DFT results

manganese telluride (MnTe) (P63/mmc)
functional: HSEsol
remark: not the ground state
net moment: 4.50 μB/formula unit

intermetallic CoPd3 (P63/mmc)
functional: DFT (r2SCAN)
total spin moment: 3.2 μB per formula unit

Sc3SiCl3 (I4132)
functional: DFT (r2SCAN)
total magnetic moment: 0.00 μB/formula unit

intermetallic FeCoNi (I4mm)
functional: DFT (r2SCAN)
magnetic moment: 5.36 μB/formula unit

mercury tin arsenide (HgSnAs2) (I-42d)
functional: DFT (r2SCAN)
magnetic moment: 0.00 μB/formula unit

gallium bismuth arsenide (Ga4BiAs3) (P-43m)
functional: r2SCAN+rVV10
magnetic moment per formula unit: 0.00 μB

Ca4Sc7HfZr4AsS23 (P1)
functional: r2SCAN+rVV10
total spin moment: 0.00 μB per formula unit

intermetallic FeCoPtNi (R3m)
functional: vdW-DF-C09
remark: another spin order may be lower
total magnetic moment: 5.22 μB/formula unit